Task: estimate the the Boltzmann equation for a metal (on r2SCAN's electron-phonon coupling, with PBEsol's spin-orbit correction) result for rock-salt scandium antimonide (spin-orbit: if heavy).
Answer: phonon contribution to the electrical resistivity at room temperature 17.90 μΩ cm, r2SCAN electron-phonon resistivity at room temperature in the lowest-resistivity direction, including any SOC correction 17.90 μΩ cm, r2SCAN electrical resistivity anisotropy ratio (max/min, including any SOC correction) 1.00, electronic mean free path ℓ at room temperature from r²SCAN, with any spin–orbit coupling correction included 28.2 nm, Drude relaxation time at room temperature (r2SCAN, with any spin-orbit correction) 41.0 fs and line resistivity at 8 nm linewidth and 300 K (square cross-section, r2SCAN with any spin-orbit coupling correction) 65.5 μΩ cm